DFT results

AuBiCa₂ (space group Fm3̄m, #225); PBEsol; lowest zone-center optical phonon frequency (negative if imaginary) 37.47 1/cm; direction-averaged CLTE at 300 K 23.18 10⁻⁶/K; average Grüneisen parameter at 300 K 2.140; constant-pressure heat capacity at 300 K 101.52 J/(mol K); entropy S at T = 298.15 K 194.40 J/(mol K)
AgAlSeTe (space group I2₁2₁2₁, #24); r2SCAN; lowest zone-center optical phonon frequency (negative if imaginary) 25.78 1/cm; direction-averaged CLTE at 300 K 7.296 10⁻⁶/K; average Grüneisen parameter at 300 K 0.788; constant-pressure heat capacity at 300 K 94.00 J/(mol K); entropy S at T = 298.15 K 160.84 J/(mol K)
InNiSn (space group F4̄3m, #216); PBEsol; lowest zone-center optical phonon frequency (negative if imaginary) 141.5 1/cm; direction-averaged CLTE at 300 K 14.59 10⁻⁶/K; average Grüneisen parameter at 300 K 1.960; constant-pressure heat capacity at 300 K 74.73 J/(mol K); entropy S at T = 298.15 K 114.87 J/(mol K)
BeCd₃Te₄ (space group I4̄2m, #121); PBEsol; lowest zone-center optical phonon frequency (negative if imaginary) 41.32 1/cm; direction-averaged CLTE at 300 K 5.934 10⁻⁶/K; average Grüneisen parameter at 300 K 0.637; constant-pressure heat capacity at 300 K 188.88 J/(mol K); entropy S at T = 298.15 K 338.72 J/(mol K)
zircon-type BNbO₄; r2SCAN; lowest zone-center optical phonon frequency (negative if imaginary) 152.0 1/cm; direction-averaged CLTE at 300 K 3.153 10⁻⁶/K; CTE perpendicular to c at 300 K 3.303 10⁻⁶/K; linear thermal expansion coefficient parallel to the c axis at 300 K 2.852 10⁻⁶/K; average Grüneisen parameter at 300 K 0.930; constant-pressure heat capacity at 300 K 89.52 J/(mol K)
AlBiGaP (space group P4̄m2, #115); PET-OMAD-S (machine-learned potential); lowest zone-center optical phonon frequency (negative if imaginary) 35.44 1/cm; direction-averaged CLTE at 300 K 7.882 10⁻⁶/K; average Grüneisen parameter at 300 K 0.886; constant-pressure heat capacity at 300 K 91.80 J/(mol K); entropy S at T = 298.15 K 136.00 J/(mol K)
Al₂Ga₂N₃P (space group Cmm2, #35); PBEsol; lowest zone-center optical phonon frequency (negative if imaginary) 148.4 1/cm; direction-averaged CLTE at 300 K 4.439 10⁻⁶/K; average Grüneisen parameter at 300 K 0.848; constant-pressure heat capacity at 300 K 148.16 J/(mol K); entropy S at T = 298.15 K 135.44 J/(mol K)
PSb₃Y₄ (space group Cmmm, #65); r2SCAN; lowest zone-center optical phonon frequency (negative if imaginary) 74.16 1/cm; direction-averaged CLTE at 300 K 10.77 10⁻⁶/K; average Grüneisen parameter at 300 K 1.567; constant-pressure heat capacity at 300 K 194.88 J/(mol K); entropy S at T = 298.15 K 294.32 J/(mol K)